Crystal	Space group	Method	Average nearest-neighbor distance around Mo (CN = 6) [angstrom]	Average nearest-neighbor distance around W (CN = 6) [angstrom]
MoWRe2S4Te4	Cm	r²SCAN+D3(BJ)	2.486	2.520